Calculated properties

In2GaBi (P4/mmm); r²SCAN+rVV10; energy above the convex hull: 117 meV/atom; E_coh: 2.62 eV per atom; total DOS at the Fermi energy: 0.42 per eV per atom; γ_bare: 4.00 mJ/(mol K²); mass per unit volume: 8.34 g/cm³; spin-orbit-corrected formation energy per atom: 0.096 eV per atom